Simulation summary

Calculations on Nb2MoRu4Ir (space group P4/mmm) with HSE06 hybrid DFT yield a computed bandgap energy of 0.00 eV.
Calculations on the (100) surface plane of Ba$_{2}$Cu$_{3}$Se$_{2}$O$_{2}$ (space group I4/mmm) (8.0 Å thick film) with HSE06 hybrid DFT yield a computed bandgap energy of 0.00 eV.
Calculations on In2Ga3BAs6 (space group Pmm2) with HSE06 hybrid DFT yield a computed bandgap energy of 0.72 eV.
Calculations on Ag4Sn (space group I4/m) with r2SCAN meta-GGA yield a computed bandgap energy of 0.00 eV.